Computed values

We ran r2SCAN on Ta₃Nb₂W₄ (space group C2/m) and found that its electron occupation of the 5d subshell per tantalum atom is 4.0, its EF-referenced center of mass of the occupied Ta 5d partial DOS is -2.03 eV, its electron occupation of the 4d subshell per niobium atom is 4.3, its EF-referenced center of mass of the occupied Nb 4d partial DOS is -1.81 eV, its electron occupation of the 5d subshell per tungsten atom is 5.0 and its EF-referenced center of mass of the occupied W 5d partial DOS is -2.23 eV.
We ran r2SCAN+rVV10 on SrAg2Te2 (space group P-3m1) and found that its valence-band hole effective mass within the ab plane is 0.42 m_0 and its hole effective mass along c is 0.77 m_0.
When SnGeSe2 (space group R3m) (temperature: 900, bands: hse06, carriers: electrons, doping: 19) is calculated with r2SCAN's bands fitted to HSE06's (with spin-orbit coupling), the HSE06+SOC band gap of the bands used is 0.69 eV.
We ran r2SCAN on the (110) surface of Gd3ScO (space group Pm-3m) (ending in half a plane of GdScO over 2 Gd) and found that its scalar surface stress ½ Tr f (positive if tensile) is 0.2 N/m.
Experimentally, Ag2Se (P212121) has a cohesive energy of 2.91 eV per atom (heats of formation). Experimentally, Ag2Se (naumannite, P212121) has a density of 8.24 g/cm³ (calculated from X-ray cell). When Ag2Se (space group Pnma) is calculated with r2SCAN+rVV10, the mass density is 8.18 g/cm3, the E_compound − E_competing phases is 12 meV/atom, the cohesive energy (E_coh) is 3.13 eV/atom and the electronic DOS g(EF) is 0.03 per eV per atom.
When glassy Ga₀.₂₃La₀.₂₂Te₀.₅₅O₁.₇₇₅ is calculated with r2SCAN+rVV10 (remark: a learned potential made the glass), the ρ is 5.53 g/cm3.
When Sr3Fe2ScO9 (space group P-3m1) is calculated with r2SCAN+U, the volume-normalized absorption cross section of a small nanosphere in water (400–700 nm) is 13 μm²/μm³ and the volume-normalized absorption cross section of a small nanosphere in water (700–1350 nm) is 12 μm²/μm³.
When Si₄TeBr₆ (space group I4̄) is calculated with r2SCAN+rVV10, the calculated band gap is 2.12 eV.
We ran r2SCAN on CdSiN₂ (space group I4̄2d) (remark: signs depend on the cell's orientation) and found that its SHG coefficient d14 is 3.91 pm/V.
We ran r2SCAN+D3(BJ)+SOC on ordered Mg₀.₅Zn₀.₅Se₀.₅Te₀.₅ (space group Cc) and found that its average electron effective mass is 0.17 m_0.
We ran r2SCAN on Ti₂VPd (space group P4/mmm) and found that its mass density is 6.84 g/cm3, its E_compound − E_competing phases is 0 meV/atom, its cohesive energy (E_coh) is 4.88 eV/atom and its electronic DOS g(EF) is 0.84 per eV per atom.
We ran HSE06 on SrMnN₂ (space group P2₁/c) and found that its calculated band gap is 1.08 eV.
When BaAg2GeSe2S2 (space group Fmm2) is calculated with r2SCAN+rVV10 shifted to the HSE06 gap, the refractive index for 589 nm light polarised parallel to the a-axis is 2.80, the n (E ∥ b, λ = 589 nm) is 2.87 and the real part of the refractive index for E ∥ c at 589 nm is 2.58.
We ran r2SCAN+U+rVV10 on Rb₄Cu₃PuCl₁₂ (space group Fmmm) and found that its average QTAIM atomic volume of Rb is 27.4 Å³, its average QTAIM atomic volume of Cu is 11.5 Å³, its average QTAIM atomic volume of Pu is 17.7 Å³ and its average QTAIM atomic volume of Cl is 28.7 Å³.
We ran HSE06 on Sc₂Al₃BN₆ (space group R3) and found that its calculated band gap is 4.56 eV.
We ran r2SCAN+SOC on TiPt₂Cu (space group P4/mmm) and found that its average volume per atom is 14.5 Å³/atom.